r²SCAN run on NbPd (No. 129) finished: cell volume = 66.18 Å³, number of atoms in the cell = 4
r²SCAN run on CaYNi4Si4 (P4/mmm) finished: cell volume (10 atoms) = 149.4 Å³